MACE-MPA-0+D3(BJ) (machine-learned potential) run on orthorhombic sodium tantalate [Pnma] finished: energy relative to the Fd-3m structure = -122.8 meV/atom